cubic K3MnS4 (space group I-43m, #217) was studied in r2SCAN, where its ρ_calc equals 2.26 g/cm^3, its E_hull (compound itself excluded from the hull) equals 91 meV per atom and its cohesive energy equals 3.27 eV atom⁻¹.